Within DFT (r2SCAN), ZnAlGaSe2STe in P1, triclinic is found to have a conventional cell volume of 175.8 Å³ and a number of atoms in the cell of 7.
As2OSe2 in P21 was studied in PBEsol+D3(BJ) (remark: doubtful: this method may have relaxed the cell to another structure than the given one), where its conventional cell volume equals 193.4 Å³ and its number of atoms in the cell equals 10.